Formula & Space group & Functional & Result \\
\hline
BaLaScZrO6 & Pc & r2SCAN & E$_{hull}$ (compound itself excluded from the hull) 27 meV per atom; cohesion energy 6.96 eV per atom \\
KBaBiUO7 & Imma & HSE06 & E$_{hull}$ (compound itself excluded from the hull) -8 meV per atom \\
La$_5$P$_3$Te & No. 63 & HSE06 & E$_{hull}$ (compound itself excluded from the hull) 17 meV per atom \\
Ti$_{12}$O$_{23}$(O$_2$) & No. 8 & r2SCAN & E$_{hull}$ (compound itself excluded from the hull) 39 meV per atom \\